DFT results

formula; space group; system; theory; remark; result
Re3P4; C2/m; -; r²SCAN; -; "shear modulus 149 GPa; Young's modulus 356 GPa; Poisson ratio 0.19; density 11.1 g/cm³; hydrostatic bulk modulus 193 GPa; universal anisotropy index 0.31"
Au7P10I; P-31m; -; r²SCAN; -; "gap slope with pressure -25.5 meV/GPa; calculated gap slope with log volume 2.29 eV; calculated least direct gap slope with log volume 3.12 eV; hydrostatic bulk modulus 89.8 GPa"
YScSbTe; R3m; -; r2SCAN+rVV10; -; "plasma frequency 2.51 eV; rms Fermi velocity 3.59 ×10⁵ m/s; resistivity times mean free path 29.9 ×10⁻¹⁶ Ω m²; lowest plasma frequency 1.73 eV; highest plasma frequency 2.82 eV; resistivity times mean free path along best axis 24.1 ×10⁻¹⁶ Ω m²"
Mg3Rh2PdIn3; P-62m; -; r²SCAN; -; "elastic constant (C11) 167 GPa; elastic constant (C12) 87.7 GPa; elastic constant (C13) 74.0 GPa; elastic constant (C33) 128 GPa; elastic constant (C44) 42.9 GPa"
Ti2PdSb; P4/mmm; -; r²SCAN; -; "mean Bader basin volume (Ti) 12.0 Å³; mean Bader basin volume (Pd) 21.1 Å³; mean Bader basin volume (Sb) 23.9 Å³"
B1 LiF(100)/tetragonal Bi2O2Te(112) junction; -; -; r2SCAN+rVV10; -; "work of separation 0.271 J/m²; shortest distance across 2.66 Å; interface dipole -0.520 eV"
K3VBr6; R-3c; -; r2SCAN+U+rVV10; -; calculated band gap 1.63 eV
Ba2NiPtO6; P-3m1; CB electrons; HSE06 + spin-orbit coupling; -; "Seebeck coefficient at 600 K (doping 1e+18 per cm³) -749 μV/K; Seebeck coefficient at 600 K (doping 1e+19 per cm³) -551 μV/K; Seebeck coefficient at 600 K (doping 1e+20 per cm³) -353 μV/K; Seebeck coefficient at 600 K (doping 1e+21 per cm³) -161 μV/K"
BiCu7O12; Im-3; -; r²SCAN; -; bulk modulus 205 GPa
CaCuAg2Al2; Cmmm; -; r²SCAN; -; "quadrupole coupling size (Al) 7.37 MHz; highest NQR line (Al) 2.05 MHz"
tetragonal YSi2(001)/hexagonal Re(0001) junction; -; -; r2SCAN+rVV10; -; "work of separation 3.78 J/m²; shortest distance across 2.35 Å; contact potential -0.509 eV"
Gd5Ru2; C2/c; -; r²SCAN; -; bulk modulus 59 GPa
La5Ir2Zn5; C2/m; -; r²SCAN; -; "shear modulus 11.1 GPa; Young's modulus 31.4 GPa; Poisson ratio 0.41; density 7.81 g/cm³; hydrostatic bulk modulus 55.8 GPa; universal anisotropy index 2.3"
LaP2; Cc; p-type conduction; r2SCAN + spin-orbit coupling; The undoped crystal's own electrons and holes change the coefficient by 10 μV/K or more up to 10¹⁸ per cm³ at 600 K and up to 10¹⁹ at 900 K, and the second set's often at heavier doping and lower temperature too. Those values, of which some even have their sign reversed, hang on the gap, and on giving electrons and holes the same relaxation time. r2SCAN usually makes a gap too narrow. HSE06 gives these bands a gap of 1.02 eV; "Seebeck coefficient at 600 K (doping 1e+18 per cm³) 577 μV/K; Seebeck coefficient at 600 K (doping 1e+19 per cm³) 397 μV/K; Seebeck coefficient at 600 K (doping 1e+20 per cm³) 212 μV/K; Seebeck coefficient at 600 K (doping 1e+21 per cm³) 78 μV/K"
Y10Sn3As3; P-62m; -; r²SCAN; -; "mean Bader basin volume (Y) 19.3 Å³; mean Bader basin volume (Sn) 39.8 Å³; mean Bader basin volume (As) 34.6 Å³"
Ga2TeS2; I4_1md; -; HSE06; doubtful: it includes the strain energy of another functional's geometry; energy of mixing from Ga2S3 and Ga2Te3 in the I41md structure -26.12 meV/atom
Ca2BiSb; R3m; -; r2SCAN+rVV10; -; calculated band gap with spin-orbit coupling 0.00 eV
Nb3Rh4In; Pmma; -; r²SCAN; -; "reflectance (450 nm) 56 %; reflectance (550 nm) 56 %; reflectance (633 nm) 60 %; reflectance (650 nm) 60 %"
MnCoAl; I4mm; -; AM05; doubtful: it includes the strain energy of another functional's geometry; energy of formation -0.22 eV/atom
Ti5VFe6; Immm; -; PBEsol; -; net moment 0.02 μB/atom
Li(H2SeO3)(HSeO3); Pc; -; r²SCAN; -; distance to the next valence band 0.17 eV
PbErCuSe3; Pnma; -; r²SCAN; 4f levels left out; calculated least direct gap 1.62 eV
LaYC2As; P4/mmm; -; r²SCAN; -; "density 5.36 g/cm³; cohesive energy 6.15 eV/atom; states at Fermi level 0.291 per eV per atom"
Na3Tl(TeO3)2; P-3; -; r²SCAN; -; volume 17.3 Å³/atom
Hf5Fe4Co; P4/mmm; -; r²SCAN; -; energy of formation -0.18 eV/atom
RbKTi4W10Bi2; P4mm; non-spin-polarized; r2SCAN+rVV10; -; "density 11.25 g/cm³; cohesive energy 6.23 eV/atom; states at Fermi level 0.605 per eV per atom"
Ca3Pd2Ga7; R-3m; -; r²SCAN; -; "interband ε2 (0.5 eV) 96; interband ε2 (0.75 eV) 67; interband ε2 (1 eV) 44; interband ε2 (1.25 eV) 30; interband ε2 (1.5 eV) 19; interband ε2 (2 eV) 13"
MgMn5Cr(PO4)6; P1; -; HSE06; -; calculated band gap 2.46 eV
MgRh6Ga5; Immm; -; r²SCAN; -; "unscreened plasma energy of free electrons 4.37 eV; least unscreened plasma energy over polarisations 4.08 eV; lowest plasmon 19.47 eV; sunlight absorbed by an opaque piece 48 %; daylight through a 10 nm film 27 %; width of hyperbolic range 0.00 eV"
Nb2Mn3Ir; P6_3/mmc; -; r²SCAN; -; "plasma frequency 1.43 eV; rms Fermi velocity 1.34 ×10⁵ m/s; resistivity times mean free path 35.5 ×10⁻¹⁶ Ω m²; lowest plasma frequency 1.39 eV; highest plasma frequency 1.52 eV; resistivity times mean free path along best axis 30.9 ×10⁻¹⁶ Ω m²"
TbCuB5O10; Ibam; -; r2SCAN+U; -; "other spins edge below the valence band top 0.20 eV; other spins edge above the conduction band bottom 2.91 eV"
Ho2PdGe6; Amm2; -; r²SCAN; -; "colour CIELAB (L*) 82; colour CIELAB (a*) 0.00; colour CIELAB (b*) 3; colour CIELAB (C*) 3"